Computed values

With PBEsol, we obtain for NbTa₂N₃ (space group P-62c, hexagonal) a unit cell volume (12 atoms) of 134.8 Å³. Calculations on MgYAu2Ga2 (space group P-3m1) with r2SCAN yield a unit cell volume (Z = 1) of 115.7 Å³. With r2SCAN+SOC, we obtain for Pt₄Pd₄Rh (space group Cm, monoclinic) a unit cell volume (Z = 2) of 268.6 Å³. With LAK, we obtain for Nb₄CN₃ (space group Cmmm, orthorhombic) a unit cell volume (Z = 2) of 179.5 Å³. Calculations on PdZrSr₂O₆ (space group Fm-3m, cubic) with LC-ωPBE yield a unit cell volume of 509.3 Å³ and a number of atoms in the cell of 40. Calculations on rock salt ThC (space group Fm-3m, cubic) with PBE yield a unit cell volume (Z = 4) of 153.2 Å³. With r2SCAN+U, we obtain for elpasolite-type FeLiK₂F₆ a unit cell volume (40 atoms) of 509.6 Å³. Calculations on Zn2STe (space group C2) with MS1 yield a unit cell volume of 192.0 Å³, a number of formula units Z of 2 and a volume per atom of 24.00 Å³. With r2SCAN+rVV10, we obtain for Mn₃LiS₆ (space group P-3m1, trigonal) a unit cell volume of 171.4 Å³ and a number of atoms in the cell of 10. Calculations on Ti₂SrBaO₆ (space group Amm2, orthorhombic) with MACE-MPA-0 (machine-learned potential) yield a unit cell volume (20 atoms) of 257.7 Å³. With r2SCAN, we obtain for CaSn (space group Cmcm) a unit cell volume of 484.8 Å³ and a number of atoms in the cell of 16. With r2SCAN, we obtain for V2InC (space group P63/mmc) a unit cell volume (8 atoms) of 105.9 Å³ and a volume per atom of 13.24 Å³. With PET-OMat-S (machine-learned potential), we obtain for Co₂AgBO₄ (space group I-42m, tetragonal) (remark: not the ground state) a unit cell volume (Z = 2) of 171.7 Å³. Calculations on Ga₃Pt₉Er₂ (space group Cmcm, orthorhombic) with r2SCAN yield a unit cell volume of 925.1 Å³ and a number of atoms in the cell of 56. With PBEsol, we obtain for Pd₂CaAsP₃ (space group Imm2, orthorhombic) a unit cell volume (14 atoms) of 272.5 Å³. With r2SCAN, we obtain for CaBiO(CO3)F (space group Pca21) a unit cell volume of 394.9 Å³, a number of atoms in the cell of 32 and a volume per atom of 12.34 Å³. Calculations on Cu₂CeCaSi₂ (space group P-3m1, trigonal) with r2SCAN yield a unit cell volume of 117.3 Å³ and a number of formula units Z of 1. With r2SCAN, we obtain for CdBi₂O₄ (space group P-1, triclinic) a unit cell volume of 248.2 Å³, a number of atoms in the cell of 14 and a volume per atom of 17.73 Å³. Calculations on PON (space group R32, rhombohedral) with r2SCAN yield a unit cell volume (hexagonal axes, Z = 9) of 381.2 Å³. With SevenNet-0 (machine-learned potential), we obtain for MgCd3Se2Te2 (space group P3m1) a unit cell volume of 258.2 Å³ and a number of formula units Z of 1. Calculations on Cu₅Ni (space group P4/mmm, tetragonal) with r2SCAN yield a unit cell volume (Z = 1) of 67.65 Å³ and a volume per atom of 11.28 Å³. Calculations on PtFr₂H₄ (space group I4/mmm, tetragonal) with r2SCAN yield a unit cell volume (14 atoms) of 357.2 Å³. Calculations on Mo₂NH (space group I4₁/amd, tetragonal) with PBEsol yield a unit cell volume (Z = 4) of 148.0 Å³. With PET-MAD-S 1.6 (machine-learned potential), we obtain for GaBaLiF₆ (space group P-31c, trigonal) a unit cell volume of 261.6 Å³ and a number of formula units Z of 2.